Computed values

## tetragonal GaCrIrO₆ in P4₂nm, #102, 193Ir Mössbauer spectrum
r2SCAN results
isomer shift against Ir metal (Ir): 0.18 mm/s

## orthorhombic Sc₂RuIrGa₄ in Amm2, #38, 193Ir Mössbauer spectrum
r2SCAN results
isomer shift against Ir metal (Ir): 0.59 mm/s

## monoclinic Mn₅Ir in C2/m, #12, 193Ir Mössbauer spectrum
r2SCAN results
isomer shift against Ir metal (Ir): 0.94 mm/s

## orthorhombic SrIrB in Cmce, #64, 193Ir Mössbauer spectrum
r2SCAN results
isomer shift against Ir metal (Ir): 1.87 mm/s

## monoclinic IrBiSb in P2₁/c, #14, 193Ir Mössbauer spectrum
r2SCAN results
isomer shift against Ir metal (Ir): -0.57 mm/s

## orthorhombic NiIrSn₂ in Pmma, #51, 193Ir Mössbauer spectrum
r2SCAN results
isomer shift against Ir metal (Ir): -0.10 mm/s

## tetragonal Sc₂IrIn₈ in P4/mmm, #123, 193Ir Mössbauer spectrum
r2SCAN results
isomer shift against Ir metal (Ir): -0.75 mm/s

## tetragonal CaHfTiIr₂ in I4̄m2, #119, 193Ir Mössbauer spectrum
r2SCAN results
isomer shift against Ir metal (Ir): 2.81 mm/s

## tetragonal Sc₂MgIr in P4/mmm, #123, 193Ir Mössbauer spectrum
r2SCAN results
isomer shift against Ir metal (Ir): 1.56 mm/s

## tetragonal Y₂IrAg in P4/mmm, #123, 193Ir Mössbauer spectrum
r2SCAN results
isomer shift against Ir metal (Ir): 1.73 mm/s

## tetragonal LaCoIrSn₂ in P4/nmm, #129, 193Ir Mössbauer spectrum
r2SCAN results
isomer shift against Ir metal (Ir): -0.70 mm/s

## tetragonal Rh₃IrZn₂ in P4/mmm, #123, 193Ir Mössbauer spectrum
r2SCAN results
isomer shift against Ir metal (Ir): 0.38 mm/s

## tetragonal VNi₂Ir in I4̄m2, #119, 193Ir Mössbauer spectrum
r2SCAN results
isomer shift against Ir metal (Ir): 1.41 mm/s

## monoclinic La₄RhIrTe₂ in P2/m, #10, 193Ir Mössbauer spectrum
r²SCAN+rVV10 results
isomer shift against Ir metal (Ir): 3.69 mm/s

## cubic MgIr₂Si in Fm3̄m, #225, 193Ir Mössbauer spectrum
r2SCAN results
isomer shift against Ir metal (Ir): -0.81 mm/s
quadrupole splitting (Ir): 0.00 mm/s

## Rh5IrPt4 in P4/mmm, 193Ir Mössbauer spectrum
r2SCAN results
isomer shift against Ir metal (Ir): 0.56 mm/s

## orthorhombic WFeRuIr in Pmmm, #47, 193Ir Mössbauer spectrum
r2SCAN results
isomer shift against Ir metal (Ir): 1.11 mm/s

## tetragonal Ca₂IrGa₇ in P4̄m2, #115, 193Ir Mössbauer spectrum
r2SCAN results
isomer shift against Ir metal (Ir): -0.17 mm/s

## Ni14IrPt in Amm2, 193Ir Mössbauer spectrum
r2SCAN results
isomer shift against Ir metal (Ir): 0.99 mm/s

## Fr5IrO6 in C2/m, 193Ir Mössbauer spectrum
r2SCAN results
isomer shift against Ir metal (Ir): 1.30 mm/s

## orthorhombic Sr₂IrIn in Amm2, #38, 193Ir Mössbauer spectrum
r2SCAN results
isomer shift against Ir metal (Ir): 0.94 mm/s

## trigonal NaCdIrCl₆ in P3̄1c, #163, 193Ir Mössbauer spectrum
r²SCAN+rVV10 results
isomer shift against Ir metal (Ir): -1.98 mm/s